HSE06 predicts that Sr2N2I (C2/c) has a theoretical minimum vertical gap between the valence and conduction bands of 1.07 eV and a theoretical band gap including spin-orbit coupling of 0.90 eV.